DFT results

Crystal; Space group; Theory; Energy of the nonpolar reference structure relative to the polar phase [meV/atom]
SrTeSe2; Pm, monoclinic; r2SCAN+rVV10; 106